Calculated properties

crystal & symmetry & system & functional & band gap in PBE [eV] \\
\hline
gadolinium oxide hydroxide (GdO(OH)) & #31 & compare: structure & PBE & 3.33 \\
KGe$_3$NbO$_9$ & #188 & compare: mixture & PBE & 3.28 \\